| formula | symmetry | functional | atomic volume [Å³/atom] |
|---|---|---|---|
| VNb₂C₂ | C2/m | DFT-r2SCAN | 12.2 |
| Mn₆Nb₅Ti | Immm | DFT-r2SCAN | 14.0 |
| Cu₃Mo | P4/mmm | DFT-r2SCAN | 12.5 |
| Be₂Li₃NaF₈ | Pmma | DFT-r2SCAN | 9.9 |